{"compound": "C7H11N3O2S", "space_group": "#2", "method": "r²SCAN+rVV10", "E above hull [meV atom⁻¹]": 194, "cohesive energy (E_coh) [eV/atom]": 4.53, "density [g/cm^3]": 1.57}
{"compound": "Fe5Al4Si", "space_group": "P4/mmm", "method": "r2SCAN", "cohesive energy (E_coh) [eV/atom]": 4.46}
{"compound": "ThAl4C4", "space_group": "#87", "system": "n-type carriers", "method": "r²SCAN + spin-orbit coupling", "remark": "The undoped crystal's own electrons and holes change the coefficient by 10 μV/K or more up to 10¹⁹ per cm³ at 300 K, up to 10²⁰ at 600 K and up to 10²⁰ at 900 K, and the second set's often at heavier doping and lower temperature too. Those values hang on the gap, and on giving electrons and holes the same relaxation time. r2SCAN usually makes a gap too narrow. HSE06 gives these bands a gap of 0.35 eV", "thermoelectric power at 300 K and a carrier density of 1e+18 cm⁻³ [μV K⁻¹]": -210, "thermoelectric power at 300 K and a carrier density of 1e+19 cm⁻³ [μV K⁻¹]": -304, "thermoelectric power at 300 K and a carrier density of 1e+20 cm⁻³ [μV K⁻¹]": -152, "thermoelectric power at 300 K and a carrier density of 1e+21 cm⁻³ [μV K⁻¹]": -28}
{"compound": "gallium(III) sulfide (Ga2S3)", "space_group": "#109", "method": "r²SCAN+rVV10 and r²SCAN", "Fröhlich electron-phonon coupling parameter for holes": 1.54, "polaronic binding energy of a hole [meV]": 58, "h⁺ polaron eff. mass [mₑ]": 1.5, "effective LO phonon energy ħω_LO [meV]": 37}